Calculated properties

TaOsSb (F-43m) | PET-OMat, quasi-harmonic to first order, at constant pressure (on a structure that the potential relaxed and DFT didn't) | constant-pressure heat capacity at room temperature from a machine-learning potential: 72.3 J/(mol K)
Nb2BN (Cmcm) | PET-OMAD, quasi-harmonic to first order, at constant pressure (on a structure that the potential relaxed and DFT didn't) | constant-pressure heat capacity at room temperature from a machine-learning potential: 76.4 J/(mol K)
LuCu$_2$Ga (Fm-3m, No. 225) | a learned potential, quasi-harmonic to first order, at constant pressure, on a structure that the potential relaxed and DFT didn't | constant-pressure heat capacity at room temperature from a machine-learning potential: 99.6 J/(mol K)
Ba$_2$CoTeO$_6$ (Fm-3m, No. 225) | a learned potential, quasi-harmonic to first order, at constant pressure, on a structure that the potential relaxed and DFT didn't | constant-pressure heat capacity at room temperature from a machine-learning potential: 204 J/(mol K)
Al3VO7 (R3m) | PET-OMat, quasi-harmonic to first order, at constant pressure (on a structure that the potential relaxed and DFT didn't) | constant-pressure heat capacity at room temperature from a machine-learning potential: 190 J/(mol K)
Cr$_2$Ni$_3$B$_4$ (Immm, No. 71) | a learned potential, quasi-harmonic to first order, at constant pressure, on a structure that the potential relaxed and DFT didn't | constant-pressure heat capacity at room temperature from a machine-learning potential: 168.3 J/(mol K)
MgZr (Pm-3m) | PET-OMAD, quasi-harmonic to first order, at constant pressure, on a structure that the potential relaxed and DFT didn't | constant-pressure heat capacity at room temperature from a machine-learning potential: 47.4 J/(mol K)
Hf2WB2 (P4/mbm) | PET-OMAD, quasi-harmonic to first order, at constant pressure (on a structure that the potential relaxed and DFT didn't) | constant-pressure heat capacity at room temperature from a machine-learning potential: 105.0 J/(mol K)
Y2S3 (R-3c) | PET-OMat, quasi-harmonic to first order, at constant pressure (on a structure that the potential relaxed and DFT didn't) | constant-pressure heat capacity at room temperature from a machine-learning potential: 117.0 J/(mol K)
GaBO$_3$ (R-3c, No. 167) | PET-OMAD, quasi-harmonic to first order, at constant pressure (on a structure that the potential relaxed and DFT didn't) | constant-pressure heat capacity at room temperature from a machine-learning potential: 80.0 J/(mol K)
Y$_2$Os$_3$Al$_7$Si$_2$ (Cmcm, No. 63) | a learned potential, quasi-harmonic to first order, at constant pressure, on a structure that the potential relaxed and DFT didn't | constant-pressure heat capacity at room temperature from a machine-learning potential: 314 J/(mol K)
LaB$_2$C$_2$ (P4/mbm, No. 127) | a learned potential, quasi-harmonic to first order, at constant pressure, on a structure that the potential relaxed and DFT didn't | constant-pressure heat capacity at room temperature from a machine-learning potential: 71.5 J/(mol K)
filled skutterudite YOs$_4$P$_{12}$ | a learned potential, quasi-harmonic to first order, at constant pressure, on a structure that the potential relaxed and DFT didn't | constant-pressure heat capacity at room temperature from a machine-learning potential: 359 J/(mol K)
TiTa$_2$Re (Fm-3m, No. 225) | PET-OMAD, quasi-harmonic to first order, at constant pressure (on a structure that the potential relaxed and DFT didn't) | constant-pressure heat capacity at room temperature from a machine-learning potential: 96.0 J/(mol K)
PaTc$_2$ (I4$_1$/amd, No. 141) | PET-OMat, quasi-harmonic to first order, at constant pressure (on a structure that the potential relaxed and DFT didn't) | constant-pressure heat capacity at room temperature from a machine-learning potential: 72.3 J/(mol K)
BaTc4Sb12 (Im-3) | a learned potential, quasi-harmonic to first order, at constant pressure, on a structure that the potential relaxed and DFT didn't | constant-pressure heat capacity at room temperature from a machine-learning potential: 415 J/(mol K)
Dy2Pd3PbBi (R3m) | a learned potential, quasi-harmonic to first order, at constant pressure, on a structure that the potential relaxed and DFT didn't | constant-pressure heat capacity at room temperature from a machine-learning potential: 175.7 J/(mol K)
ScFeGe (P-62m) | PET-OMat, quasi-harmonic to first order, at constant pressure, on a structure that the potential relaxed and DFT didn't | constant-pressure heat capacity at room temperature from a machine-learning potential: 70.5 J/(mol K)
Hf$_2$Si (I4/mcm, No. 140) | PET-OMAD, quasi-harmonic to first order, at constant pressure (on a structure that the potential relaxed and DFT didn't) | constant-pressure heat capacity at room temperature from a machine-learning potential: 70.8 J/(mol K)
Na$_2$Sr$_2$SnO$_5$ (C2, No. 5) | a learned potential, quasi-harmonic to first order, at constant pressure, on a structure that the potential relaxed and DFT didn't | constant-pressure heat capacity at room temperature from a machine-learning potential: 213 J/(mol K)
Mg$_2$Zn$_3$Si$_4$As$_9$ (C2, No. 5) | a learned potential, quasi-harmonic to first order, at constant pressure, on a structure that the potential relaxed and DFT didn't | constant-pressure heat capacity at room temperature from a machine-learning potential: 405 J/(mol K)
TbTa4C5 (R-3m) | PET-OMat, quasi-harmonic to first order, at constant pressure, on a structure that the potential relaxed and DFT didn't | constant-pressure heat capacity at room temperature from a machine-learning potential: 193 J/(mol K)
Pr$_2$MgPd$_4$Ag$_2$ (C2/m, No. 12) | a learned potential, quasi-harmonic to first order, at constant pressure, on a structure that the potential relaxed and DFT didn't | constant-pressure heat capacity at room temperature from a machine-learning potential: 223.2 J/(mol K)
LuMnC2 (P63/mmc) | a learned potential, quasi-harmonic to first order, at constant pressure, on a structure that the potential relaxed and DFT didn't | constant-pressure heat capacity at room temperature from a machine-learning potential: 76.0 J/(mol K)